Simulation summary

r2SCAN+U predicts that NaCo₂O₄ [I4₁/amd, no. 141] has a volume of 10 Å3/atom.